DFT results

Compound & Space group & Method & Result \\
\hline
Ti2Cr6CN3 & C2 & MACE-MPA-0 (machine-learned potential) & unit cell volume 245.3 Å³; number of atoms in the cell 24 \\
Sn$_5$GeS$_2$Se$_2$Te$_2$ & #8 & PBEsol & unit cell volume 628.5 Å³; number of atoms in the cell 24 \\
GaInSc$_2$O$_6$ & #146 & PBEsol & unit cell volume (hexagonal axes) 342.8 Å³; number of formula units Z 3; volume per atom 11.43 Å³ \\
Mg3Sn & Pm-3m & PET-OMAD-S (machine-learned potential) & unit cell volume (Z = 1) 87.09 Å³ \\
InAgNa$_2$F$_7$ & #74 & r2SCAN & unit cell volume 646.4 Å³; number of formula units Z 4 \\
BiHgS2Cl & P21/m & vdW-DF3-opt2 & unit cell volume (Z = 2) 257.7 Å³ \\
WPdS$_2$Se$_2$ & #12 & rVV10 & unit cell volume 249.0 Å³; number of formula units Z 2; volume per atom 20.75 Å³ \\
cubic diamond (C) & - & RPBE & unit cell volume 46.27 Å³; number of atoms in the cell 8 \\
PbPa$_2$C & #194 & r2SCAN & unit cell volume 172.5 Å³; number of formula units Z 2; volume per atom 21.56 Å³ \\
CuAuPt$_4$ & #123 & PBEsol & unit cell volume (Z = 1) 88.52 Å³ \\
VFe2Ru & P4mm & r2SCAN & unit cell volume (Z = 2) 101.0 Å³ \\
Ag$_3$SbSe$_4$ & #121 & r2SCAN+rVV10 & unit cell volume 434.1 Å³; number of formula units Z 2; volume per atom 27.13 Å³ \\
fluorite-type Al$_2$Pt & #225 & PBEsol & unit cell volume (Z = 4) 204.7 Å³; volume per atom 17.06 Å³ \\
NaRhF6 & R-3 & r2SCAN & unit cell volume (hexagonal axes) 313.4 Å³; number of atoms in the cell 24 \\
Ni$_3$Mo$_3$Al$_5$Ti & #35 & HISS & unit cell volume 322.5 Å³; number of formula units Z 2; volume per atom 13.44 Å³ \\
LiCu & P4/mmm & PBEsol & unit cell volume (Z = 1) 24.66 Å³ \\